{"formula": "Zr2SnH3", "sg": "P4/nmm", "xc": "DFT (r2SCAN)", "total magnetic moment per atom [Bohr magnetons per atom]": 0.00}